DFT results

| formula | space group | case | method | remark | result |
|---|---|---|---|---|---|
| calcite-type indium(III) borate | - | In interstitial (In_i) | r2SCAN with HSE06 band edges | further charges may be stable | unpaired-electron count n_unp at a net charge of +3 0.00; unpaired-electron count n_unp at a net charge of +2 1; unpaired-electron count n_unp at a net charge of +1 0.00 |
| monoclinic Sc2Al3Si2 | C2/m | - | HSE06 | - | mean atomic volume 16.9 Å³ per atom |
| hexagonal Hf3RuAl3Ge2 | P-62m | - | r²SCAN | - | 5d-projected local density of states at the Fermi level per eV per hafnium atom 0.97; 4d-projected local density of states at the Fermi level per eV per ruthenium atom 0.56; 3p-projected local density of states at the Fermi level per eV per aluminum atom 0.18; 4s-projected local density of states at the Fermi level per eV per germanium atom 0.012; 4p-projected local density of states at the Fermi level per eV per germanium atom 0.10 |
| monoclinic HfSi2O6 | C2/c | - | r²SCAN | - | F_vib including zero-point energy at 50 K 92 meV/atom; F_vib including zero-point energy at 100 K 91 meV/atom; F_vib including zero-point energy at 200 K 84 meV/atom; F_vib including zero-point energy at 298 K 72 meV/atom; F_vib including zero-point energy at 600 K 1 meV/atom; F_vib including zero-point energy at 1000 K -143 meV/atom |
| monoclinic SrVSi2O6 | C2/c | evaluated at temperature T = 600 K | r2SCAN+U | - | cubic anharmonic force as a percentage of the harmonic force at classical thermal displacements 20; percentage share of four-phonon interactions in the scattering of heat-conducting phonons 11; coherences' conductivity κC as a percentage of total lattice thermal conductivity 16 |
| CdS | R3m | - | r2SCAN + spin-orbit coupling | - | equilibrium electron-hole pair density of the undoped crystal at 900 K 1.7e+15 cm^-3 |
| InGaSeS2 | Cmc21 | - | r2SCAN+rVV10 shifted to the HSE06 gap | - | calculated absorption onset relative to the band gap 0.21 eV; direct optical absorption onset E_onset at 10 μm⁻¹ 3.44 eV; α_dir(589 nm) 0.00 per μm; ideal PCE at 0.5 μm absorber thickness (direct transitions only) 9.7 % |
| Y2In3Al3 | Pmmm | - | r²SCAN | - | plasma energy 5.57 eV; root-mean-square Fermi velocity 8.29 ×10⁵ m/s; product of resistivity and mean free path 14.5 ×10⁻¹⁶ Ω m²; minimum plasma energy ħω_p 5.40 eV; maximum Drude plasma frequency 5.67 eV; best-axis ρλ 13.8 ×10⁻¹⁶ Ω m² |
| rhombohedral LuAuSSe | R-3m | - | PET-OMAD-S (machine-learned potential) | without LO-TO splitting | highest optical phonon frequency at Γ 279 cm⁻¹ |
| La2As4O9 | P-1 | O vacancy, site 2i at 0.15 0.6 0.64 | r2SCAN with HSE06 band edges | further charges may be stable | (+2/0) level relative to the valence band maximum 2.11 eV; (+2/0) level's depth below the conduction band minimum 2.55 eV; (0/-1) level relative to the valence band maximum 3.54 eV; (0/-1) level's depth below the conduction band minimum 1.13 eV; (-1/-2) level relative to the valence band maximum 3.65 eV; (-1/-2) level's depth below the conduction band minimum 1.02 eV |
| C10H8Cl4CuN2 | P-1 | - | r2SCAN+rVV10 | - | calculated E_gap 1.48 eV |
| cubic Ti4CN3 | Pm-3m | - | r²SCAN | - | wavenumber shift per unit pressure of the highest-lying mode 3.0 cm-1/GPa; mode Grüneisen parameter γ of the highest optical phonon 1.41; lowest mode Grüneisen parameter γi, excluding modes below 50 cm-1 1.28; bulk modulus 289 GPa |
| DyScHfRu3 | P4mm | - | phonons alone in r2SCAN, at 300 K | - | r2SCAN electron mean free path at 300 K 19.4 nm |
| InN(10-10)/cubic C(110) | - | - | r2SCAN+rVV10 | - | minimum interfacial distance 1.48 Å |
| TlCu3Se3 | R-3 | (0001) surface | r²SCAN | - | E_vac − EF 3.88 eV |
| Mg3ZnO4 | R-3m | - | PET-OMat-S (machine-learned potential) | - | mean atomic volume 9.8 Å³ per atom |